DFT results

the Pb2Pt (100) surface in I4/mcm, #140 was studied in PET-MAD, where its H2S dissociation TS energy from a machine-learning potential on structures it optimized equals -0.06 eV, its adsorption energy of intact H2S from a machine-learned potential, with geometries optimized by the same potential equals -0.31 eV and its H2S dissociation final-state energy EFS (adjacent fragments, ML potential energies and geometries) equals -0.64 eV.